Calculated properties

compound, symmetry, theory, second-order elastic constant C11 [GPa], second-order elastic constant C12 [GPa], second-order elastic constant C13 [GPa], second-order elastic constant C33 [GPa], second-order elastic constant C44 [GPa]
Y2InGaO6, P-3m1, MACE-MPA-0 (machine-learned potential), 191.2, 225.6, 72.32, 214.6, 42.71